[r²SCAN] ordered Sb2Se1.5S1.5 (space group P2_1/m), Se 3d level, reference: 2H-NbSe2, in space group 194: core-level binding energy referenced to the VBM = 53.22 eV, core-level ΔEb = 0.12 eV, initial-state core-level shift = -0.03 eV, relaxation contribution to the binding energy shift = 0.14 eV
[SOGGA] PdHf (space group P2_1/m): cell volume per atom = 17.8 A^3/atom
[r²SCAN] HgBiYO4 (space group C2/m): mean Bader charge on yttrium atoms = 2.24 e, mean Bader charge on bismuth atoms = 1.97 e, mean Bader charge on mercury atoms = 0.87 e, mean Bader charge on oxygen atoms = -1.27 e
[r2SCAN+rVV10] amorphous ZrO2-Ta2O5-SiO2 (molar ratio 43.1:19.8:37.1) (remark: a learned potential made the glass): ρ = 5.134 g/cm3, Young's modulus = 82.410 GPa, average cation CN = 5.187, bond length averaged over all bonds = 1.936 Å, formation energy per atom = -3.189 eV/atom
[r²SCAN] CuLaO2 (space group P6_3/mmc), +0.5% biaxial strain in the (0001) plane: lowest optical phonon frequency at Γ (imaginary shown as negative) = 35.25 cm⁻¹, direction-averaged lattice contribution to the thermal conductivity at 300 K = 12.38 W/(m K), κL perpendicular to c at 300 K = 11.71 W/(m K), lattice thermal conductivity κL along c at 300 K = 13.71 W/(m K), isotopically pure lattice thermal conductivity κ_pure at 300 K, averaged over x, y and z = 12.43 W/(m K)
[BLYP] SnAg2SrSi (space group I4mm): E_form = -0.26 eV/atom
[r²SCAN] Ru2CuSr6O12 (space group C2/m): Néel point = 113 K, mean-field critical temperature = 348 K, θCW = -291 K, energy span of the magnon dispersion = 105 meV, maximum magnon velocity = 23 km/s, lowest magnon velocity = 5.9 km/s
[HSE] GaInZn4O7 (space group P6_3/mmc), -3.6% biaxial strain in the (11-20) plane: calculated bandgap energy = 2.82 eV [experiment: GaInZn4O7 (amorphous): optical gap = 2.85 eV (298 K, nominal target composition, film Zn content differs, Tauc plot)]
[r²SCAN] Al4In3Sr11 (space group Fm-3m) (remark: metallic, and in good metals electrons carry most of the heat): K/G = 1.62, longitudinal speed of sound = 3.69 km/s, S-wave velocity VS = 2.15 km/s, average sound velocity = 2.38 km/s, characteristic Debye temperature Θ = 212 K, minimum lattice contribution to the thermal conductivity = 0.40 W/(m K)
[r2SCAN+DMFT at 600 K with U = 8.5 eV and a fixed double counting] Ni2CaP4 (space group Fddd), u: 8.5, double counting: fixed, bands: r2scan, kelvin: 600: share of the density of states projected onto magnetic ions at the poorer gap edge in dynamical mean-field theory (0 if there is no gap or a wide band sets it) = 0.00 %
[HSE] CaCl2O2 (space group P-3m1): calculated bandgap energy = 3.52 eV
[GGA-PBEsol] ordered RbBr0.75I0.25 (space group Cmmm): lowest optical phonon frequency at Γ (imaginary shown as negative) = 28.92 cm⁻¹, mean clamped-ion dielectric constant = 2.665, long-wavelength index of refraction (isotropic average) = 1.633
[r2SCAN+DMFT at 600 K with a fixed double counting] Ni9Mg2La (space group R-3m), double counting: fixed, kelvin: 600: share of the density of states projected onto magnetic ions at the poorer gap edge in dynamical mean-field theory (0 if there is no gap or a wide band sets it) = 0.00 %
[r²SCAN] Zr2ZnLaN4 (space group Cmcm): La 5d PDOS at EF (states/eV/La atom) = 0.071, La 4f PDOS at EF (states/eV/La atom) = 0.11, Zn 3d PDOS at EF (states/eV/Zn atom) = 0.015, Zr 4d PDOS at EF (states/eV/Zr atom) = 0.43, N 2p PDOS at EF (states/eV/N atom) = 0.054
[HSE] Ti4MgS8 (space group R-3m): max abs(m) in Ti atomic spheres = 0.75 μ_B
[r²SCAN] AuMg5 (space group Cmmm): ħω_p (intraband, unscreened) = 7.05 eV, minimum unscreened plasma energy over polarizations = 6.61 eV, lowest plasmon energy = 10.64 eV, −ε′/ε″ (633 nm) = 1.3, αs (opaque sample) = 18 %, VLT (10 nm film) = 18 %
[r²SCAN] MnRb3Br5 (space group I4/mcm): bulk modulus = 13 GPa
[r²SCAN] HoAsSe (space group Pnma): g(EF) = 0.008 per eV per atom
[DD-RSH-CAM with spin-orbit coupling] ZnScGaO4 (space group R3m): calculated excess of the smallest direct bandgap over the fundamental bandgap at the DD-RSH-CAM level = 0.00 eV
[r²SCAN] Cu2Y3Si4 (space group C2/m): cell volume per atom = 18.7 A^3/atom
[r²SCAN] MnAsS (space group Pmn2_1): E_form = -0.53 eV/atom
[r²SCAN] Bi2SrF11 (space group Ibam): cell volume per atom = 17.0 A^3/atom
[r²SCAN] NiBa2P3 (space group P2_1/c): EFG Vzz (Ni) = 3.88 ×10²¹ V/m², asymmetry parameter η of the Ni EFG tensor = 0.67, size of the Ni NMR quadrupolar coupling CQ = 15.2 MHz, highest Ni NQR frequency = 8.16 MHz
[DD-r2SCANH with spin-orbit coupling] ordered Cs1.5K0.5HfO3 (space group Pmc2_1): calculated bandgap energy = 6.78 eV
[r2SCAN+rVV10] Y6CS2 (space group C2/m): elastic tensor component C11 = 84.9 GPa, elastic tensor component C12 = 39.3 GPa, elastic tensor component C13 = 57.9 GPa, elastic tensor component C22 = 128 GPa, elastic tensor component C23 = 32.5 GPa, elastic tensor component C33 = 96.6 GPa
[HSE] Ag2Ni3La (space group Cmmm): DOS within ~0.2 eV of EF = 0.389 states/eV per atom
[r²SCAN] RuSb2O6 (space group P4_2/mnm): EFG Vzz (Ru) = -5.12 ×10²¹ V/m², asymmetry parameter η of the Ru EFG tensor = 0.17, size of the Ru NMR quadrupolar coupling CQ = 56.9 MHz, highest Ru NQR frequency = 17.0 MHz, EFG Vzz (Sb) = -3.99 ×10²¹ V/m², asymmetry parameter η of the Sb EFG tensor = 0.89
[r²SCAN] RuTiSb (space group Pnma): cell volume per atom = 17.7 A^3/atom
[GGA-PBEsol] GaZn2CaSi (space group I-4m2): resistivity ρ at 300 K = 14.3 μΩ cm
[r2SCAN+rVV10] Cs6H5F (space group C2/m): distance to the convex hull = 8 meV/atom, E_coh = 2.17 eV/atom, mass density = 3.79 g/cm3
[r²SCAN] Cs3BiAs2O8 (space group P-3m1): EFG Vzz (Bi) = 12.9 ×10²¹ V/m², asymmetry parameter η of the Bi EFG tensor = 0.00, size of the Bi NMR quadrupolar coupling CQ = 132 MHz, highest Bi NQR frequency = 22.0 MHz, EFG Vzz (As) = -6.10 ×10²¹ V/m², asymmetry parameter η of the As EFG tensor = 0.00
[r²SCAN] CuCs2H4F10 (space group P2_1/c): cell volume per atom = 14.5 A^3/atom